First-principles data

PBEsol gives CuAu-ordered InGaP2 in P-4m2 a cell volume V of 90.51 Å³ and a number of atoms in the cell of 4.

GFN1-xTB (tight binding) predicts that CuPt-ordered Ga₂PAs has a cell volume V (hexagonal axes) of 278.0 Å³, a number of atoms in the cell of 12 and a volume per atom of 23.16 Å³.

r2SCAN+SOC predicts that rhombohedral PdNiO₂ in R3̄m has a cell volume V (hexagonal axes) of 126.8 Å³, a number of atoms in the cell of 12 and a volume per atom of 10.57 Å³.

MACE-MPA-0 (machine-learned potential) predicts that tetragonal Mn₃FePt₂ in P4/mmm has a cell volume V (Z = 1) of 83.25 Å³.

r2SCAN+rVV10 gives monoclinic LaBi₂ScO₆ in P2₁ a cell volume V of 1181 Å³, a number of formula units Z of 8 and a volume per atom of 14.76 Å³.

PBEsol predicts that cubic Cs₂AgYCl₆ in Fm3̄m has a cell volume V (Z = 4) of 1182 Å³.

rigid-ion Morse (force field) predicts that ZrGeO4 in I41/amd has a cell volume V (Z = 4) of 283.5 Å³.

SCAN predicts that MoSi2-type Hf₂Cu in I4/mmm has a cell volume V of 108.0 Å³ and a number of formula units Z of 2.

r2SCAN gives cubic Ca₄Ir₇As₆ in Im3̄m a cell volume V of 579.7 Å³ and a number of formula units Z of 2.

HSEsol predicts that orthorhombic Ta₂Nb₂AsSb₃ in Pmm2 has a cell volume V of 156.5 Å³ and a number of atoms in the cell of 8.

r2SCAN+rVV10 predicts that CsSnCl3 in R3c has a cell volume V (hexagonal axes, 30 atoms) of 1008 Å³.

SCAN predicts that cubic Ba₂GaSbO₆ in Fm3̄m has a cell volume V of 522.0 Å³ and a number of atoms in the cell of 40.